Ra₂SrWO₆ in C2/m by rev-vdW-DF2 (remark: doubtful) => hole mass (harmonic mean over directions) 9.207 m_e
TaNb₂Sb₃ in I4₁md by WC (remark: doubtful: it includes the strain energy of another functional's geometry) => energy of formation -0.15 eV/atom
La8Ir8O23(CO) in P1, no spin by r2SCAN => energy of formation -2.09 eV/atom
LiPrGe in P6̄2m by HSE06 => undoped Seebeck coefficient (600 K) -38 μV/K, undoped Seebeck coefficient (900 K) -32 μV/K
InPSe₂S₂ in C2 by r2SCAN+rVV10 and r2SCAN (remark: signs depend on the cell's orientation) => piezoelectric stress coefficient (e34) -0.08 C/m², piezoelectric stress coefficient (e36) -0.03 C/m²
La₃AgSnS₇ in P6₃ by r2SCAN shifted to the HSE06 gap => refractive index at long wavelengths 2.55, electronic permittivity 6.53, refractive index at 589 nm 2.71, birefringence at long wavelengths 0.031, birefringence at 589 nm 0.035, Abbe number 12
Sb2Se3 in R-3c by r2SCAN+rVV10 => distance to the next valence band 0.47 eV
MgBeSn2P4 in I-4 by HSE06 => calculated least direct gap 1.96 eV, calculated band gap with spin-orbit coupling 1.86 eV, density 3.69 g/cm³, energy above competing phases 36 meV/atom